Computed values

We ran PBEsol, quasi-harmonic to first order, at constant pressure, with the electrons' part, if any on AlB2-type MgB<sub>2</sub> [P6/mmm] and found that its heat capacity at constant pressure at 300 K by PBEsol is 49.8 J/(mol K). Measurements on it find a heat capacity of 11.59 cal/(mol K) (293 K).
When ZrMoC<sub>2</sub> [P6<sub>3</sub>/mmc] is calculated with PBEsol, quasi-harmonic to first order, at constant pressure, the heat capacity at constant pressure at 300 K by PBEsol is 71.2 J/(mol K).
We ran PBEsol, quasi-harmonic to first order, at constant pressure, with the electrons' part, if any on Rb<sub>2</sub>PtC<sub>2</sub> [P-3m1] and found that its heat capacity at constant pressure at 300 K by PBEsol is 106.0 J/(mol K).
We ran PBEsol, quasi-harmonic to first order, at constant pressure, with the electrons' part, if any on Ni3Si6As2P7 [Imm2] and found that its heat capacity at constant pressure at 300 K by PBEsol is 380 J/(mol K).
When HgTl<sub>3</sub>Bi [R3m] is calculated with PBEsol, quasi-harmonic to first order, at constant pressure, with the electrons' part, if any, the heat capacity at constant pressure at 300 K by PBEsol is 135.5 J/(mol K).
We ran PBEsol, quasi-harmonic to first order, at constant pressure on CaScReH<sub>6</sub> [F-43m] and found that its heat capacity at constant pressure at 300 K by PBEsol is 126.9 J/(mol K).
We ran PBEsol, quasi-harmonic to first order, at constant pressure, with the electrons' part, if any on KPd2Si2 [I4/mmm] and found that its heat capacity at constant pressure at 300 K by PBEsol is 121.0 J/(mol K).
We ran PBEsol, quasi-harmonic to first order, at constant pressure, with the electrons' part, if any on La2Hg2Cd12Zn3 [C2/m] and found that its heat capacity at constant pressure at 300 K by PBEsol is 492 J/(mol K).
We ran PBEsol, quasi-harmonic to first order, at constant pressure, with the electrons' part, if any on TaPdPt<sub>2</sub> [I4/mmm] and found that its heat capacity at constant pressure at 300 K by PBEsol is 98.8 J/(mol K).
When Cs2NaIrF6 [Fm-3m] is calculated with PBEsol, quasi-harmonic to first order, at constant pressure, with the electrons' part, if any, the heat capacity at constant pressure at 300 K by PBEsol is 233 J/(mol K).
We ran PBEsol, quasi-harmonic to first order, at constant pressure on BaZnPF [P4/nmm] and found that its heat capacity at constant pressure at 300 K by PBEsol is 95.2 J/(mol K).
When ZrBeB [I4<sub>1</sub>md] is calculated with PBEsol, quasi-harmonic to first order, at constant pressure, the heat capacity at constant pressure at 300 K by PBEsol is 55.5 J/(mol K).